{"formula": "Co1 Ir1 Pd1", "sg": "Pmmn, #59", "xc": "r2SCAN", "interband ε2 (0.5 eV)": 121, "interband ε2 (0.75 eV)": 95, "interband ε2 (1 eV)": 77, "interband ε2 (1.25 eV)": 64, "interband ε2 (1.5 eV)": 49, "interband ε2 (2 eV)": 32}
{"formula": "Cl5 O1 Rb2 Ta1", "sg": "I4mm, #107", "xc": "r2SCAN+rVV10 shifted to the HSE06 gap", "refractive index at long wavelengths": 1.78, "electronic permittivity": 3.17, "refractive index at 589 nm": 1.82, "birefringence at long wavelengths": 0.020, "birefringence at 589 nm": 0.032, "Abbe number": 29}
{"formula": "Al1 Ca3 Ni3", "sg": "Cmcm, #63", "xc": "r2SCAN", "plasma frequency [eV]": 3.26, "rms Fermi velocity [×10⁵ m/s]": 4.06, "resistivity times mean free path [×10⁻¹⁶ Ω m²]": 20.1, "lowest plasma frequency [eV]": 2.16, "highest plasma frequency [eV]": 4.22, "resistivity times mean free path along best axis [×10⁻¹⁶ Ω m²]": 13.5}
{"formula": "Cu1 Pd1 Pt1", "sg": "I4mm, #107", "xc": "r2SCAN", "states at the Fermi level [per eV per atom]": 1.15}